First-principles data

HSE06 gives P in place of Si at the interface of CaF2 on Si(111) (1.95×10¹⁴ per cm²) (remark: includes band bending; an idealized interface; this method failed its lab check) a potential step from the dopant (rise of CaF2's bands against Si's) of -0.33 eV.